DFT results

Bi2SSe2 in R-3m, electron transport
functional: r2SCAN + spin-orbit coupling
remark: The undoped crystal's own electrons and holes change the coefficient by 10 μV/K or more up to 10¹⁸ per cm³ at 300 K, up to 10¹⁹ at 600 K and up to 10¹⁹ at 900 K, and the second set's often at heavier doping and lower temperature too. Those values hang on the gap, and on giving electrons and holes the same relaxation time. r2SCAN usually makes a gap too narrow. HSE06 gives these bands a gap of 0.13 eV
maximum S²σ/τ at 300 K for abs(S) ≥ 100 μV/K: 1.5 ×10¹⁰ W/(m K² s)
maximum S²σ/τ at 600 K for abs(S) ≥ 100 μV/K: 6.2 ×10¹⁰ W/(m K² s)

AgOP2Y2 in C2/m, electron transport
functional: r2SCAN + spin-orbit coupling
remark: The undoped crystal's own electrons and holes change the coefficient by 10 μV/K or more up to 10¹⁹ per cm³ at 300 K, up to 10²⁰ at 600 K and up to 10²⁰ at 900 K, and the second set's often at heavier doping and lower temperature too. Those values hang on the gap, and on giving electrons and holes the same relaxation time. r2SCAN usually makes a gap too narrow. HSE06 gives these bands a gap of 0.35 eV
highest power factor normalised by the relaxation time at 300 K: 7.6 ×10¹⁰ W/(m K² s)
highest power factor normalised by the relaxation time at 600 K: 14 ×10¹⁰ W/(m K² s)
highest power factor normalised by the relaxation time at 900 K: 17 ×10¹⁰ W/(m K² s)

Cr2O8Pt in C2/m, electron transport
functional: HSE06 + spin-orbit coupling
highest power factor normalised by the relaxation time at 300 K: 12 ×10¹⁰ W/(m K² s)
highest power factor normalised by the relaxation time at 600 K: 29 ×10¹⁰ W/(m K² s)
highest power factor normalised by the relaxation time at 900 K: 37 ×10¹⁰ W/(m K² s)

delta-Y2S3 in P21/m, electrons
functional: r2SCAN + spin-orbit coupling
highest power factor normalised by the relaxation time at 300 K: 3.3 ×10¹⁰ W/(m K² s)
highest power factor normalised by the relaxation time at 600 K: 8.3 ×10¹⁰ W/(m K² s)
highest power factor normalised by the relaxation time at 900 K: 14 ×10¹⁰ W/(m K² s)

clinopyroxene ZnSiO3 in C2/c, holes
functional: HSE06 + spin-orbit coupling
highest power factor normalised by the relaxation time at 300 K: 14 ×10¹⁰ W/(m K² s)
highest power factor normalised by the relaxation time at 600 K: 20 ×10¹⁰ W/(m K² s)
highest power factor normalised by the relaxation time at 900 K: 21 ×10¹⁰ W/(m K² s)

K3MoO3(PO4) in C2/m, electrons
functional: r2SCAN + spin-orbit coupling
remark: The electrons are so heavy that they may hop rather than move in bands, which the calculation assumes
highest power factor normalised by the relaxation time at 300 K: 5.8 ×10¹⁰ W/(m K² s)
highest power factor normalised by the relaxation time at 600 K: 5.9 ×10¹⁰ W/(m K² s)
highest power factor normalised by the relaxation time at 900 K: 5.1 ×10¹⁰ W/(m K² s)

GeOSe in P21/c, holes in the valence band
functional: HSE06 + spin-orbit coupling
highest power factor normalised by the relaxation time at 300 K: 6.6 ×10¹⁰ W/(m K² s)
highest power factor normalised by the relaxation time at 600 K: 11 ×10¹⁰ W/(m K² s)
highest power factor normalised by the relaxation time at 900 K: 14 ×10¹⁰ W/(m K² s)

Cu3AsO4 in I-42m, electrons
functional: r2SCAN + spin-orbit coupling
remark: The undoped crystal's own electrons and holes change the coefficient by 10 μV/K or more up to 10²⁰ per cm³ at 300 K, up to 10²¹ at 600 K and up to 10²¹ at 900 K, and the second set's often at heavier doping and lower temperature too. Those values hang on the overlap, and on giving electrons and holes the same relaxation time. r2SCAN can close a real gap. HSE06 gives these bands a gap of 0.39 eV
highest power factor normalised by the relaxation time at 300 K: 4.2 ×10¹⁰ W/(m K² s)
highest power factor normalised by the relaxation time at 600 K: 11 ×10¹⁰ W/(m K² s)
highest power factor normalised by the relaxation time at 900 K: 19 ×10¹⁰ W/(m K² s)

Ca2MgO3 in P-3m1, holes in the valence band
functional: r2SCAN + spin-orbit coupling
maximum S²σ/τ at 300 K for abs(S) ≥ 100 μV/K: 12 ×10¹⁰ W/(m K² s)

AlLi5S4 in P21/m, electron transport
functional: HSE06 + spin-orbit coupling
maximum S²σ/τ at 300 K for abs(S) ≥ 100 μV/K: 7.5 ×10¹⁰ W/(m K² s)

ordered Zr0.5Ti0.5O2 in I41/a, holes in the valence band
functional: r2SCAN + spin-orbit coupling
highest power factor normalised by the relaxation time at 300 K: 16 ×10¹⁰ W/(m K² s)
highest power factor normalised by the relaxation time at 600 K: 37 ×10¹⁰ W/(m K² s)
highest power factor normalised by the relaxation time at 900 K: 42 ×10¹⁰ W/(m K² s)

AlHf2Pt2Sb in I-42d, electron transport
functional: r2SCAN + spin-orbit coupling
remark: The undoped crystal's own electrons and holes change the coefficient by 10 μV/K or more up to 10¹⁸ per cm³ at 900 K, and the second set's often at heavier doping and lower temperature too. Those values hang on the gap, and on giving electrons and holes the same relaxation time. HSE06 gives these bands a gap of 1.24 eV
highest power factor normalised by the relaxation time at 300 K: 11 ×10¹⁰ W/(m K² s)
highest power factor normalised by the relaxation time at 600 K: 29 ×10¹⁰ W/(m K² s)
highest power factor normalised by the relaxation time at 900 K: 49 ×10¹⁰ W/(m K² s)

Ba3SrGe2O8 in P-3m1, holes
functional: r2SCAN + spin-orbit coupling
remark: The holes are so heavy that they may hop rather than move in bands, which the calculation assumes
highest power factor normalised by the relaxation time at 300 K: 12 ×10¹⁰ W/(m K² s)
highest power factor normalised by the relaxation time at 600 K: 19 ×10¹⁰ W/(m K² s)
highest power factor normalised by the relaxation time at 900 K: 22 ×10¹⁰ W/(m K² s)

orthorhombic-I O2Zr, electron transport
functional: r2SCAN + spin-orbit coupling
highest power factor normalised by the relaxation time at 300 K: 16 ×10¹⁰ W/(m K² s)
highest power factor normalised by the relaxation time at 600 K: 37 ×10¹⁰ W/(m K² s)
highest power factor normalised by the relaxation time at 900 K: 49 ×10¹⁰ W/(m K² s)

CuGa3P2Se2 in P-4m2, holes in the valence band
functional: HSE06 + spin-orbit coupling
highest power factor normalised by the relaxation time at 300 K: 12 ×10¹⁰ W/(m K² s)
highest power factor normalised by the relaxation time at 600 K: 33 ×10¹⁰ W/(m K² s)
highest power factor normalised by the relaxation time at 900 K: 53 ×10¹⁰ W/(m K² s)

O9Pb3Ti2Zr in Pmm2, electron transport
functional: r2SCAN + spin-orbit coupling
highest power factor normalised by the relaxation time at 300 K: 11 ×10¹⁰ W/(m K² s)
highest power factor normalised by the relaxation time at 600 K: 16 ×10¹⁰ W/(m K² s)
highest power factor normalised by the relaxation time at 900 K: 19 ×10¹⁰ W/(m K² s)

Na2CdSnS4 in I-4, holes
functional: HSE06 + spin-orbit coupling
highest power factor normalised by the relaxation time at 300 K: 6.8 ×10¹⁰ W/(m K² s)
highest power factor normalised by the relaxation time at 600 K: 14 ×10¹⁰ W/(m K² s)
highest power factor normalised by the relaxation time at 900 K: 19 ×10¹⁰ W/(m K² s)

NaMgH3 in Pnma, electrons
functional: r2SCAN + spin-orbit coupling
maximum S²σ/τ at 300 K for abs(S) ≥ 100 μV/K: 6.0 ×10¹⁰ W/(m K² s)

AlBiO6Te in P-31c, electron transport
functional: HSE06 + spin-orbit coupling
maximum S²σ/τ at 300 K for abs(S) ≥ 100 μV/K: 2.8 ×10¹⁰ W/(m K² s)
maximum S²σ/τ at 600 K for abs(S) ≥ 100 μV/K: 17 ×10¹⁰ W/(m K² s)

TmAl3(BO3)4 in R32, holes
functional: HSE06 hybrid DFT
remark: The holes are so heavy that they may hop rather than move in bands, which the calculation assumes
highest power factor normalised by the relaxation time at 300 K: 3.3 ×10¹⁰ W/(m K² s)
highest power factor normalised by the relaxation time at 600 K: 7.1 ×10¹⁰ W/(m K² s)
highest power factor normalised by the relaxation time at 900 K: 12 ×10¹⁰ W/(m K² s)

P-Cu2S4W, holes in the valence band
functional: HSE06 + spin-orbit coupling
highest power factor normalised by the relaxation time at 300 K: 18 ×10¹⁰ W/(m K² s)
highest power factor normalised by the relaxation time at 600 K: 43 ×10¹⁰ W/(m K² s)
highest power factor normalised by the relaxation time at 900 K: 61 ×10¹⁰ W/(m K² s)

B2Mg3O8Pt in C2/m, holes in the valence band
functional: r2SCAN + spin-orbit coupling
highest power factor normalised by the relaxation time at 300 K: 10 ×10¹⁰ W/(m K² s)
highest power factor normalised by the relaxation time at 600 K: 19 ×10¹⁰ W/(m K² s)
highest power factor normalised by the relaxation time at 900 K: 22 ×10¹⁰ W/(m K² s)

Ba3CaNb2O9 in P-3m1, electron transport
functional: HSE06 + spin-orbit coupling
highest power factor normalised by the relaxation time at 300 K: 26 ×10¹⁰ W/(m K² s)
highest power factor normalised by the relaxation time at 600 K: 60 ×10¹⁰ W/(m K² s)
highest power factor normalised by the relaxation time at 900 K: 84 ×10¹⁰ W/(m K² s)

In5Sb3SnTe in P1, holes in the valence band
functional: r2SCAN + spin-orbit coupling
remark: The undoped crystal's own electrons and holes change the coefficient by 10 μV/K or more up to 10¹⁹ per cm³ at 300 K, up to 10¹⁹ at 600 K and up to 10²⁰ at 900 K, and the second set's often at heavier doping and lower temperature too. Those values, of which some even have their sign reversed, hang on the gap, and on giving electrons and holes the same relaxation time. r2SCAN usually makes a gap too narrow. HSE06 gives these bands a gap of 0.12 eV
maximum S²σ/τ at 600 K for abs(S) ≥ 100 μV/K: 14 ×10¹⁰ W/(m K² s)

Mg(H2PO4)2·2H2O in P21/c, electron transport
functional: r2SCAN + spin-orbit coupling
highest power factor normalised by the relaxation time at 300 K: 3.0 ×10¹⁰ W/(m K² s)
highest power factor normalised by the relaxation time at 600 K: 8.2 ×10¹⁰ W/(m K² s)
highest power factor normalised by the relaxation time at 900 K: 15 ×10¹⁰ W/(m K² s)

MoNNa3O3 in Pmn21, electron transport
functional: HSE06 + spin-orbit coupling
maximum S²σ/τ at 300 K for abs(S) ≥ 100 μV/K: 6.5 ×10¹⁰ W/(m K² s)

ordered MgSe0.75S0.25 in R3m, electron transport
functional: HSE06 + spin-orbit coupling
highest power factor normalised by the relaxation time at 300 K: 1.9 ×10¹⁰ W/(m K² s)
highest power factor normalised by the relaxation time at 600 K: 6.5 ×10¹⁰ W/(m K² s)
highest power factor normalised by the relaxation time at 900 K: 17 ×10¹⁰ W/(m K² s)

rhombohedral AgBiSe2 in R-3m, electron transport
functional: r2SCAN + spin-orbit coupling
remark: The undoped crystal's own electrons and holes change the coefficient by 10 μV/K or more up to 10¹⁸ per cm³ at 300 K, up to 10¹⁹ at 600 K and up to 10²⁰ at 900 K, and the second set's often at heavier doping and lower temperature too. Those values, of which some even have their sign reversed, hang on the gap, and on giving electrons and holes the same relaxation time. r2SCAN usually makes a gap too narrow. HSE06 gives these bands a gap of 0.38 eV
maximum S²σ/τ at 300 K for abs(S) ≥ 100 μV/K: 5.7 ×10¹⁰ W/(m K² s)
maximum S²σ/τ at 600 K for abs(S) ≥ 100 μV/K: 21 ×10¹⁰ W/(m K² s)

wurtzite BeTe, electron transport
functional: HSE06 + spin-orbit coupling
highest power factor normalised by the relaxation time at 300 K: 45 ×10¹⁰ W/(m K² s)
highest power factor normalised by the relaxation time at 600 K: 120 ×10¹⁰ W/(m K² s)
highest power factor normalised by the relaxation time at 900 K: 190 ×10¹⁰ W/(m K² s)

Ba3HfO9Ti2 in P-3m1, holes in the valence band
functional: HSE06 + spin-orbit coupling
highest power factor normalised by the relaxation time at 300 K: 37 ×10¹⁰ W/(m K² s)
highest power factor normalised by the relaxation time at 600 K: 62 ×10¹⁰ W/(m K² s)
highest power factor normalised by the relaxation time at 900 K: 76 ×10¹⁰ W/(m K² s)

Y2Ag2Te3Se in Cm, holes
functional: r2SCAN + spin-orbit coupling
remark: The undoped crystal's own electrons and holes change the coefficient by 10 μV/K or more up to 10¹⁸ per cm³ at 900 K, and the second set's often at heavier doping and lower temperature too. Those values hang on the gap, and on giving electrons and holes the same relaxation time. r2SCAN usually makes a gap too narrow. HSE06 gives these bands a gap of 1.23 eV
maximum S²σ/τ at 300 K for abs(S) ≥ 100 μV/K: 2.4 ×10¹⁰ W/(m K² s)
maximum S²σ/τ at 600 K for abs(S) ≥ 100 μV/K: 7.9 ×10¹⁰ W/(m K² s)

wurtzite GaSb in P63mc, holes in the valence band
functional: r2SCAN + spin-orbit coupling
remark: The undoped crystal's own electrons and holes change the coefficient by 10 μV/K or more up to 10¹⁹ per cm³ at 600 K and up to 10¹⁹ at 900 K, and the second set's often at heavier doping and lower temperature too. Those values, of which some even have their sign reversed, hang on the gap, and on giving electrons and holes the same relaxation time. r2SCAN usually makes a gap too narrow. HSE06 gives these bands a gap of 0.50 eV
maximum S²σ/τ at 300 K for abs(S) ≥ 100 μV/K: 2.3 ×10¹⁰ W/(m K² s)